Computed values

Ag₄TeSe₅ (I4/m) | r2SCAN | shear modulus G 22.6 GPa | modulus of elasticity 61.0 GPa | lateral contraction ratio ν 0.35 | ρ_calc 7.24 g/cc | K 67.4 GPa | universal anisotropy factor A_U 0.74
Sr3WO6 (P21/c) | r2SCAN | shear modulus G 54 GPa | modulus of elasticity 140 GPa
TiTa15Pt16Ga16 (I-43m) | PBEsol | shear modulus G 65 GPa | modulus of elasticity 176 GPa
Ba2Ga3Sn (Pmm2) | r2SCAN | shear modulus G 33.4 GPa | modulus of elasticity 79.2 GPa | lateral contraction ratio ν 0.18 | ρ_calc 5.49 g/cc | K 41.3 GPa | universal anisotropy factor A_U 0.16